{"formula": "Sr2Al2GeO7", "sg": "#4", "case": "electron carriers", "xc": "HSE06 + SOC", "peak τ-scaled power factor σS²/τ at room temperature [×10¹⁰ W/(m K² s)]": 2.7, "peak τ-scaled power factor σS²/τ at 600 K [×10¹⁰ W/(m K² s)]": 7.6, "peak τ-scaled power factor σS²/τ at 900 K [×10¹⁰ W/(m K² s)]": 14}
{"formula": "Ga7AlP8", "sg": "F-43m", "case": "electrons", "xc": "HSE06 + SOC", "peak τ-scaled power factor σS²/τ at room temperature [×10¹⁰ W/(m K² s)]": 14, "peak τ-scaled power factor σS²/τ at 600 K [×10¹⁰ W/(m K² s)]": 46, "peak τ-scaled power factor σS²/τ at 900 K [×10¹⁰ W/(m K² s)]": 100}